First-principles data

Task: estimate the r²SCAN result for KBiO2 [C2/c].
Answer: mean phonon frequency (K) 135 cm-1, mean phonon frequency (Bi) 106 cm-1 and mean phonon frequency (O) 347 cm-1

Q: What does r2SCAN+rVV10 give for KYGeS4 [P2_1]?
A: The mean phonon frequency (K) is 99 cm-1, the mean phonon frequency (Y) is 138 cm-1, the mean phonon frequency (Ge) is 217 cm-1 and the mean phonon frequency (S) is 236 cm-1.

Q: What does r²SCAN give for Nb3SiC [Cmcm]?
A: The mean phonon frequency (Nb) is 199 cm-1, the mean phonon frequency (Si) is 345 cm-1 and the mean phonon frequency (C) is 571 cm-1.

Task: estimate the r²SCAN result for RbSm2CuS4 [Cmcm].
Answer: mean phonon frequency (Rb) 84 cm-1, mean phonon frequency (Sm) 109 cm-1, mean phonon frequency (Cu) 112 cm-1 and mean phonon frequency (S) 228 cm-1

Task: estimate the r²SCAN result for rhombohedral LaGaO3 [R-3c].
Answer: mean phonon frequency (La) 130 cm-1, mean phonon frequency (Ga) 244 cm-1 and mean phonon frequency (O) 397 cm-1

Q: What does r2SCAN+rVV10 give for BiSeBr [Pnma]?
A: The mean phonon frequency (Bi) is 77 cm-1, the mean phonon frequency (Se) is 147 cm-1 and the mean phonon frequency (Br) is 85 cm-1.

Q: What does r²SCAN give for Y3AuS6 [P-1]?
A: The mean phonon frequency (Y) is 137 cm-1, the mean phonon frequency (Au) is 113 cm-1 and the mean phonon frequency (S) is 241 cm-1.